DFT results

Formula, Space group, System, Theory, Remark, Result
In₂Ca₄N, "I4₁/amd, no. 141", -, r2SCAN, -, orbital-resolved DOS at EF for Ca 3d (eV⁻¹ per Ca atom) 0.19; orbital-resolved DOS at EF for In 5s (eV⁻¹ per In atom) 0.006; orbital-resolved DOS at EF for In 5p (eV⁻¹ per In atom) 0.54; orbital-resolved DOS at EF for N 2p (eV⁻¹ per N atom) 0.022
RhZn₂F₈, "C2/m, no. 12", -, r2SCAN, -, Zn 3d electron count per atom (filled states) 9.9; VBM-referenced center of mass of the occupied Zn 3d partial DOS -4.08 eV; Rh 4d electron count per atom (filled states) 6.6; VBM-referenced center of mass of the occupied Rh 4d partial DOS -3.20 eV; F 2p electron count per atom (filled states) 5.6; VBM-referenced center of mass of the occupied F 2p partial DOS -3.71 eV
ZnHgS₂, "Cm, no. 8", -, r2SCAN + SOC, "The undoped crystal's own electrons and holes change the coefficient by 10 μV/K or more up to 10¹⁸ per cm³ at 900 K, and the second set's often at heavier doping and lower temperature too. Those values hang on the gap, and on giving electrons and holes the same relaxation time. r2SCAN usually makes a gap too narrow. HSE06 gives these bands a gap of 1.52 eV", Seebeck coefficient along the maximum-conductivity direction at zero doping and T = 600 K -372 μV K⁻¹; Seebeck coefficient along the maximum-conductivity direction at zero doping and T = 900 K -267 μV K⁻¹; undoped Seebeck coefficient along the second-best conducting direction at 600 K -602 μV K⁻¹; undoped Seebeck coefficient along the second-best conducting direction at 900 K -392 μV K⁻¹; Seebeck coefficient S of the undoped material at 600 K along the principal axis of lowest conductivity -626 μV K⁻¹; Seebeck coefficient S of the undoped material at 900 K along the principal axis of lowest conductivity -397 μV K⁻¹
RhInBr₆, "C2, no. 5", -, vdW-DF-cx, -, computed bandgap 1.40 eV
FrCuS, Cmcm, -, r2SCAN + SOC, -, energy separation of the spin-split valence bands 0.00 meV; linear spin-splitting coefficient for holes 0.00 eV Å; conduction-band spin splitting 0.00 meV; conduction-band spin-splitting coefficient α 0.00 eV Å
Bi6TeO12, R-3, (11-20) surface, band alignment in G0W0 (on r2SCAN's bands), -, G0W0 ionization potential of the most stable surface 5.91 eV; depth of the G0W0 quasiparticle conduction band edge below the vacuum level 2.09 eV
Sc₇Si₂Te₂, "Imm2, no. 44", "neutral Sc vacancy, site 2a at 0 0 0, Sc-rich", r2SCAN, -, ΔEf 1.45 eV
TaNb2Rh5, Pbam, -, r2SCAN, -, resistivity–mean free path product along the worst axis 18.2 ×10⁻¹⁶ Ω m²
Sc₂Sm₂BaO₇, "P4₂/mnm, no. 136", -, r2SCAN shifted to the HSE06 gap, -, n∞ 2.00; ε_inf 4.02; real refractive index (589 nm) 2.04; double refraction at long wavelengths 0.006; Δn(589 nm) 0.006; reciprocal dispersive power 41
TaV4CoGa4, P4/m, -, r2SCAN, -, largest local moment 1.55 μB; μ_0M_s 0.00 T; magnitude of the spin polarization at the Fermi level 0.00 %; energy change from FM to the most stable non-FM ordering -51 meV per magnetic atom
Ni₂Sc₂Ge, "Immm, no. 71", "+3% biaxial strain in the (010) plane, other dimensions held", PET-OMAD-S (machine-learned potential), -, lowest optical phonon frequency at Γ (imaginary shown as negative) 94.14 cm⁻¹
"β-SiB₃(100)/zinc-blende AlSb(100), fit 2", -, -, r2SCAN+rVV10 with HSE06 band edges, -, VBO (SiB₃ relative to AlSb) -0.336 eV; CBO (SiB₃ relative to AlSb) 0.299 eV
Ag2HgGeSSe3, Cm, -, PBEsol, -, shear modulus (VRH average) 14.93 GPa; Hill Young's modulus EH 40.91 GPa; Poisson's ratio (Voigt–Reuss–Hill average) 0.370; aggregate compressional wave velocity VP 3.383 km s⁻¹; vt (polycrystal) 1.536 km s⁻¹; elastic-constant Debye temperature TD 176.7 K
BeMo₃TaB₃, "Amm2, no. 38", -, r2SCAN, -, small-sphere absorption in water over the 400–700 nm range 13 μm²/μm³; small-sphere absorption in water over the 700–1350 nm range 5.6 μm²/μm³
InMgF₆, "Fm-3m, no. 225", -, r2SCAN, -, reflectance at 450 nm 1 %; reflectance at 550 nm 0.0 %; reflectance at 633 nm 0.0 %; reflectance at 650 nm 0.0 %
Hg2GeO4, Fddd, at 300 K, r2SCAN+rVV10, -, heat-carrier mean free path (median) 16 nm; median group velocity of heat-carrying phonons 1.7 km s⁻¹; median lifetime of heat-carrying phonons 10 ps
TbGa2, P6/mmm, -, r2SCAN, -, DOS(EF) 0.36 per eV per atom
KHgOCl, Pmma, -, r2SCAN+rVV10, -, mean Bader charge on potassium atoms 0.86 e; mean Bader charge on mercury atoms 0.92 e; mean Bader charge on oxygen atoms -0.99 e; mean Bader charge on chlorine atoms -0.78 e
BeHgSe₂, "I-42d, no. 122", -, GW (G0W0@r2SCAN), -, "computed smallest direct band-gap energy Eg,dir 2.08 eV; renormalisation factor Z at the valence-band maximum 0.77; spectral weight of the quasiparticle peak at the CBM 0.80; computed band gap in the presence of spin-orbit coupling 2.00 eV; computed minimum direct band gap with spin-orbit coupling 2.00 eV"
InZnAsO, R-3m, -, PBEsol, -, theoretical density 6.805 g/cm³; mean nearest-neighbor separation 2.318 angstrom; unit-cell parameter a 3.845 angstrom; lattice parameter c 31.00 angstrom; mean In-site bond distance (CN = 4) 2.252 angstrom
Pa₂O₂Se, "P-3m1, no. 164", -, r2SCAN, -, electric field gradient (EFG) Vzz at oxygen nuclei 0.25 ×10²¹ V/m²; EFG asymmetry (O) 0.04; magnitude of e²qQ/h at the O site 0.154 MHz; maximum oxygen nuclear quadrupole resonance (NQR) frequency 0.046 MHz; electric field gradient (EFG) Vzz at selenium nuclei 3.25 ×10²¹ V/m²; EFG asymmetry (Se) 0.09
ErO₂H₂Br, "P2₁/m, no. 11", -, r2SCAN+rVV10, 4f levels left out, distance to the convex hull 0.0 meV atom⁻¹; theoretical density 6.38 g/cm³
SnGa₄O₈, "C2/m, no. 12", -, "r2SCAN, for its lowest face", -, surface energy 0.83 J/m²; surface ionization energy 8.06 eV
CuCo2Se3, P-3m1, -, r2SCAN, -, net spin moment 0.00 μ_B/atom
W₃O₈, "P2/c, no. 13", "Ta at the W position (site 1 of 2), 16.7% Ta", MS0, "doubtful: the average over energy may be far from the value at the Fermi level itself, and can even change the other way", density of electronic states g(E) within roughly 0.4 eV on either side of the Fermi level 0.344 states/eV per atom
Pd₂PtFe, "P3m1, no. 156", -, EAM (force field), -, K0 205 GPa
Al₂MgBaSi, "Imm2, no. 44", -, PBEsol, -, K0 54 GPa
NbSeBr₃, "P2/c, no. 13", -, r2SCAN's bands fitted to HSE06's (with spin-orbit coupling), -, HSE06+SOC band gap of the bands used 1.68 eV
NiH₃F₆, "P-1, no. 2", -, r2SCAN+U, -, theoretical density 2.56 g/cm³; formation energy ΔEcp relative to the most competing phases 56 meV atom⁻¹
InNiCoTi, "F-43m, no. 216", -, r2SCAN, -, mean atoms-in-molecules (AIM) basin volume for Ti 10.2 Å3; mean atoms-in-molecules (AIM) basin volume for Co 14.6 Å3; mean atoms-in-molecules (AIM) basin volume for Ni 15.0 Å3; mean atoms-in-molecules (AIM) basin volume for In 16.7 Å3
amorphous HfO2, -, Nb on Hf's site, HSE06, this method missed its lab check; a learned potential made the glass, "standard deviation over sites of the vertical charge transition level above the VBM, charge +1 to 0 0.25 eV; standard deviation over sites of the vertical charge transition level above the VBM, charge 0 to +1 0.17 eV; standard deviation over sites of the vertical charge transition level above the VBM, charge 0 to -1 0.15 eV; standard deviation over sites of the vertical charge transition level above the VBM, charge -1 to 0 0.15 eV"
KSeO₂Cl, "P2₁/m, no. 11", -, r2SCAN, -, distance between the nearest selenium and oxygen atoms 1.64 angstrom; distance between the nearest selenium and chlorine atoms 2.55 angstrom; distance between the nearest potassium and oxygen atoms 2.84 angstrom